Calculated properties

Sc4Si2C (Fmmm); MACE-MPA-0 (machine-learned potential); unit cell volume: 520.7 Å³; number of formula units Z: 4
B2 C1 La1 Ni2 (I4/mmm, no. 139); DFT (PBE); unit cell volume (Z = 2): 142.0 Å³; volume per atom: 11.83 Å³
Ir3Si2 (P-3m1); r2SCAN meta-GGA; unit cell volume: 70.55 Å³; number of atoms in the cell: 5
Co1 Mo1 (Pmma, no. 51); r²SCAN+rVV10; unit cell volume: 50.17 Å³; number of atoms in the cell: 4
Ag2 Bi1 Ga1 S4 (I-4, no. 82); MS-B86bl; unit cell volume (16 atoms): 403.5 Å³
Ni2 Si1 (P-62m, no. 189); HSEsol (remark: doubtful: it relaxed to a cell whose proportions differ from the given one's by over 8%); unit cell volume: 94.90 Å³; number of atoms in the cell: 9
AgCo3Al4 (P4/mmm); PET-OMat-S (machine-learned potential); unit cell volume (8 atoms): 102.7 Å³; volume per atom: 12.84 Å³
Ir1 Mn1 (Pmma, no. 51); PET-OMAD-S (machine-learned potential) (remark: not the ground state); unit cell volume (4 atoms): 48.82 Å³
Br6 Ni1 Tl2 (Fm-3m, no. 225); r²SCAN+U+rVV10; unit cell volume (36 atoms): 1000 Å³
Pb2GeS4 (P21/m); HSE06 hybrid DFT; unit cell volume (Z = 2): 361.1 Å³
Ge1 O1 (Cmce, no. 64); rev-vdW-DF2; unit cell volume: 240.9 Å³; number of atoms in the cell: 16
zinc-blende HgS; DFT (PBEsol); unit cell volume: 203.6 Å³; number of atoms in the cell: 8
Co3 Ni2 Si10 (C2/m, no. 12); GFN1-xTB (tight binding); unit cell volume: 421.6 Å³; number of atoms in the cell: 30
Br1 O3 Tl1 (R3m, no. 160); MACE-MPA-0 (machine-learned potential) (remark: doubtful: it relaxed to a cell whose proportions differ from the given one's by over 8%); unit cell volume (hexagonal axes, 15 atoms): 304.2 Å³; volume per atom: 20.28 Å³
Ag3 Au1 In4 (P3m1, no. 156); DFT (PBEsol); unit cell volume (8 atoms): 163.0 Å³
Ga1 Pd1 (Pm-3m, no. 221); rev-vdW-DF2; unit cell volume (Z = 1): 30.00 Å³
Cu2SiSe3 (Cmc21); HSE06 hybrid DFT; unit cell volume (Z = 4): 504.4 Å³; volume per atom: 21.02 Å³
marcasite FeTe2 (Pnnm, no. 58); PET-OMat-S (machine-learned potential); unit cell volume: 127.6 Å³; number of atoms in the cell: 6
Cu2 Ge1 Pd3 (Cmmm, no. 65); PET-MAD-S 1.6 (machine-learned potential); unit cell volume (12 atoms): 164.1 Å³; volume per atom: 13.67 Å³
MnFeS3 (P21/m); r2SCAN meta-GGA (remark: doubtful); unit cell volume: 171.6 Å³; number of atoms in the cell: 10
NbMoGe4 (P4/mmm); PET-OMat-S (machine-learned potential); unit cell volume: 95.95 Å³; number of atoms in the cell: 6
Ta2Nb2AsP3 (Pmm2); HSE06 hybrid DFT; unit cell volume: 128.1 Å³; number of formula units Z: 1
Mg3 Se4 Zn1 (Pm-3m, no. 221); DFT (PBE); unit cell volume: 164.1 Å³; number of formula units Z: 1
Cs1 Ge8 H1 (P2/m, no. 10); r2SCAN meta-GGA; unit cell volume (20 atoms): 476.8 Å³